Computed values

compound & symmetry & system & observed & method & remark & result \\
\hline
AgAtCl2 & C2/m & - & - & r2SCAN+rVV10 shifted to the HSE06 gap & - & refractive index n_b at 589 nm 2.08; refractive index for 589 nm light polarised at an angle of 30° to the a-axis 2.25; principal refractive index at 589 nm (axis inclined 31° to c) 3.20 \\
NdBi2O4Br & P4/mmm & Bi on Nd's site & - & DD-RSH-CAM & further charges may be stable; 4f levels left out & (2+/0) level relative to the valence band maximum 0.70 eV; (2+/0) level's depth below the conduction band minimum 1.97 eV \\
K3Ce3ThSe8 & R-3m, #166 & - & - & r2SCAN+rVV10 & - & ⟨V_Bader⟩(K) 22.2 Å3; ⟨V_Bader⟩(Ce) 21.6 Å3; ⟨V_Bader⟩(Th) 22.1 Å3; ⟨V_Bader⟩(Se) 41.5 Å3 \\
wolframite-type nickel(II) molybdate & - & inner-shell 1s electrons of O atoms & - & r2SCAN+U & - & E_B referred to the valence-band maximum (VBM) 528.13 eV \\
La3Pt3Ga8 & C2/m, #12 & - & - & DFT (r2SCAN) & - & ⟨V_Bader⟩(La) 21.0 Å3; ⟨V_Bader⟩(Pt) 24.8 Å3; ⟨V_Bader⟩(Ga) 17.1 Å3 \\
CuIn2PSe2 & I-4m2, #119 & neutral V(Cu) center, copper-rich environment & - & r2SCAN+rVV10 & - & E_f (unrelaxed) 0.52 eV \\
MnHf4S8 & F-43m & wavelength: 555, thickness: 200 & - & r2SCAN+rVV10 & - & b* color value (+ yellow, − blue) -15; C* 15; integrated solar absorptance A_sol of an optically flat surface 71 %; light transmittance τ_v of a layer of thickness 200 nm under daylight illumination 34 %; energy width of the hyperbolic regime 0.00 eV; difference in reflectivity between polarization directions at a wavelength of 555 nm 0 points \\
cadmium tin diphosphide chalcopyrite & - & - & band gap = 1.17 eV (chalcopyrite, direct, lowest interband transition A) & HSE06, with r2SCAN's spin-orbit correction & - & calculated absorber band gap in the cell 1.14 eV \\